Computed values

Task: estimate the DFT (r2SCAN) result for Ti18Sc17N36 (C2/m, no. 12).
Answer: volume per atom 10 Å3/atom

Task: estimate the r2SCAN+U result for Fe7O20P4 (P-1, no. 2).
Answer: volume per atom 11 Å3/atom